First-principles data

When monoclinic Y6AlTe5 (space group C2/m) is calculated with r²SCAN+rVV10, the unscreened plasma energy of free electrons is 3.68 eV, the least unscreened plasma energy over polarisations is 3.46 eV, the lowest plasmon is 15.70 eV, the sunlight absorbed by an opaque piece is 60 %, the daylight through a 10 nm film is 49 % and the width of hyperbolic range is 0.00 eV.
We ran r²SCAN+rVV10 on orthorhombic In2GeTe4 (space group Cmc21) and found that its net magnetic moment is 0.00 μB/atom.
We ran r²SCAN+rVV10 with HSE06 band edges on an aluminum vacancy defect in tetragonal CuAlBr4 (space group P-42c) (μ_i fixed by the host's decomposition phases) and found that its formation energy with Fermi level at valence band top (charge -3) is 10.03 eV.
We ran r²SCAN+rVV10 on monoclinic AgSn2As3 (space group Cc) and found that its vibrational free energy (50 K) is 25 meV/atom, its vibrational free energy (100 K) is 18 meV/atom, its vibrational free energy (200 K) is -7 meV/atom, its vibrational free energy (298 K) is -43 meV/atom, its vibrational free energy (600 K) is -198 meV/atom and its vibrational free energy (1000 K) is -463 meV/atom.